Simulation summary

Compound	Space group	Case	Method	Result
CaNiH3BP2O10	C2/c	(11-1) surface, ending in O (out of HO) over O, from the bulk band edges	r2SCAN+U	surface ionization potential (IP) 7.33 eV
HfZrS	P3m1	-	DFT-r2SCAN	N(EF) 0.28 per eV per atom
rhombohedral BaO₃Ti	R3m, rhombohedral	conduction-band electrons	r2SCAN + SOC	absolute Seebeck coefficient S(T = 900 K) at doping level N = 1e+18 cm⁻³ -823 uV/K; absolute Seebeck coefficient S(T = 900 K) at doping level N = 1e+19 cm⁻³ -625 uV/K; absolute Seebeck coefficient S(T = 900 K) at doping level N = 1e+20 cm⁻³ -427 uV/K; absolute Seebeck coefficient S(T = 900 K) at doping level N = 1e+21 cm⁻³ -234 uV/K
Bi₁₂O₂₀Sn	I23, cubic	-	DFT-r2SCAN	average on-site harmonic force constant for bismuth 217 N/m; average on-site harmonic force constant for tin 450 N/m; average on-site harmonic force constant for oxygen 149 N/m
Ba₃Ru₂Sn₇	Cmmm, orthorhombic	-	DFT-r2SCAN	formation enthalpy -0.42 eV per atom
Ca₁.₁₂₅Sr₁.₈₇₅SiO	Pnma, orthorhombic	disordered solid solution	DFT-HSE06	theoretical Eg 0.62 eV
K₃S₄U	P2/c, monoclinic	-	r2SCAN+rVV10 shifted to the HSE06 gap	n∞ 2.08; high-frequency dielectric constant 4.32; refractive index at a wavelength of 589 nm 2.19; long-wavelength birefringence 0.116; birefringence at 589 nm 0.156; direct-transition absorption onset at α = 1 × 10⁴ cm⁻¹ 3.21 eV
AlCrNiO₄	P4₁, tetragonal	evaluated at temperature T = 600 K	r2SCAN+U	κL 4.8 W/mK; monoisotopic lattice thermal conductivity 4.8 W/mK; lattice thermal conductivity of a polycrystal with 100 nm grains 4.1 W/mK; lattice thermal diffusivity αL 1.3 mm²/s; CV 3.81 MJ/(m³ K); heat-capacity-weighted mean anharmonic linewidth relative to frequency (%) 2.2
Ru₅Ti₄Zn	P4/mmm, tetragonal	-	DFT-r2SCAN	modulus of rigidity 107 GPa; elastic modulus (E) 278 GPa; Poisson's ratio (μ) 0.29; mass density 8.91 g/cc; B 222 GPa; elastic anisotropy index Aᵁ 0.22
PdRh₄Ta₃	Pmma, orthorhombic	-	DFT-r2SCAN	average interband ε₂ between 800 and 2500 nm 60
C₁₀H₁₇Br₂N₃	P2₁, monoclinic	-	DFT-HSE06	theoretical direct band gap 4.08 eV; theoretical E_gap with SO coupling 3.96 eV
Y2Pt6B	R-3m	-	DFT-r2SCAN	average Bader volume of Y 12.8 Å³; average Bader volume of Pt 19.3 Å³; average Bader volume of B 5.7 Å³